First-principles data

tetragonal La5Ga3 in I4/mcm by r²SCAN => cell volume 957.4 Å³, number of atoms in the cell 32, volume per atom 29.92 Å³
tetragonal BaLa2CaS5 in I4/mcm by PET-OMat-S (machine-learned potential) => unit-cell volume (Z = 4) 967.5 Å³
triclinic C13H15ClO7 in P1 by r2SCAN+rVV10 => unit cell volume (36 atoms) 322.2 Å³
monoclinic Li2MgSnS4 in Pc by r²SCAN => unit cell volume (16 atoms) 357.6 Å³
BaY2ZnO5 in Pnma by HSEsol => unit cell volume 482.4 Å³, number of formula units Z 4
orthorhombic Ir2NiAg2Cu7 in Pmm2 by r2SCAN+rVV10 => cell volume V (Z = 1) 152.2 Å³
RbBr in R3m by r2SCAN+D4 => conventional cell volume (hexagonal axes, Z = 6) 492.0 Å³
rhombohedral ZrBr in R-3m by r2SCAN+rVV10 => unit cell volume (hexagonal axes, Z = 6) 301.5 Å³
tetragonal Hf2CoIn in P4/mmm by GGA-PBEsol => unit-cell volume 72.20 Å³, number of formula units Z 1, volume per atom 18.05 Å³
orthorhombic MoW2N6 in C222 by optB88-vdW => unit-cell volume 377.8 Å³, number of atoms in the cell 18
WNiAl in Cmmm by r²SCAN => volume of the unit cell (12 atoms) 162.1 Å³
cubic LiTlGeF6 in F-43m by r2SCAN+rVV10 => conventional cell volume 499.9 Å³, number of formula units Z 4
rhombohedral MgIn2SiO6 in R-3 by SevenNet-l3i5+D3(BJ) (machine-learned potential) => conventional cell volume (hexagonal axes) 311.5 Å³, number of atoms in the cell 30, volume per atom 10.38 Å³
tetragonal BaAuIn3 in I4mm by GGA-PBEsol => cell volume (10 atoms) 270.3 Å³
orthorhombic ScAlPAs in Pmm2 by SevenNet-0 (machine-learned potential) => unit cell volume (Z = 1) 98.97 Å³, volume per atom 24.74 Å³
hexagonal Zr6AlAs2 in P-62m by r²SCAN => unit cell volume (Z = 1) 183.4 Å³